First-principles data

Pt$_{4}$BaGe$_{4}$ (space group I4/m) by r²SCAN → states at Fermi level with spin-orbit coupling 0.28 per eV per atom
TaNi$_{2}$ (001)/KZnF$_{3}$ (100) stack, coincidence cell 2 by r²SCAN+rVV10 (remark: this method failed a lab check: work of separation) → work of separation 1.05 J/m²
N-wollastonite (YSiO$_{2}$N) (space group C2/c), Al atom occupying a Si lattice site, 8f site at (0.2, 0.21, 0.12) by r²SCAN with HSE06 band edges (remark: further charges may be stable; By its imaginary polar vibration the perfect crystal would distort at 0 K, and these numbers are for the undistorted form) → emission width at 300 K (electron capture at charge 0) 0.76 eV
Ag$_{4}$RhSc$_{5}$ (space group P4/mmm), (101) surface plane, 13.0 Å thick film by HSE → density of states within about 0.2 eV of the Fermi level 0.551 states/eV per atom
MgSeO$_{4}$ (space group Cmcm), F atom occupying an O lattice site, 8f site at (0, 0.24, 0.04) by r²SCAN with HSE06 band edges → transition level above valence band (+1/0) 2.43 eV, transition level below conduction band (+1/0) 2.92 eV, transition level above valence band (0/-1) 2.82 eV, transition level below conduction band (0/-1) 2.52 eV
monoclinic C2H3AgN6O2 (space group #14) by r²SCAN+rVV10 shifted to the HSE06 gap → onset of direct absorption at 1 per μm 3.90 eV, computed onset above band gap 0.10 eV, onset of direct absorption at 10 per μm 4.04 eV, direct absorption at 589 nm 0.00 per μm, efficiency of an ideal solar cell 0.5 μm thick by direct absorption 0.1 %
MoTa$_{2}$N$_{5}$ (space group Immm) by r²SCAN → magnetic moment 0.00 μB/atom
UY$_{6}$O$_{12}$ (space group R$\bar{3}$), temperature: 600 K by r²SCAN → frequency below which heat is carried (50%) 60 cm-1, frequency below which heat is carried (90%) 225 cm-1
monoclinic EuI$_{2}$ by r²SCAN+rVV10 → sizes of spin moments (with spin-orbit coupling, Eu) 6.92 μB, net spin moment (with spin-orbit coupling) 6.98 μB per formula unit
LaMo2F11 (space group Ibam) by r²SCAN+U → electron mass (along b) 1.8 m_e, electron mass (along a) 2.9 m_e, electron mass (along c) 35 m_e
RbInTe2 (space group I4/mcm), holes by r²SCAN + SOC → highest power factor over relaxation time (with a coefficient of at least 100 microvolt per K, 300 K) 6.8 ×10¹⁰ W/(m K² s)
ScZrV2As2 (space group I4mm) by WC → density of states within about 0.2 eV of the Fermi level 0.441 states/eV per atom